First-principles data

Q: What does DFT (r2SCAN) give for VMnIrNi [Pmmm] (-2% uniaxial strain along [100]) (remark: doubtful)?
A: The longest Ir bond length in the first coordination shell is 2.659 angstrom and the average strain perpendicular to the loading direction is 0.766 %.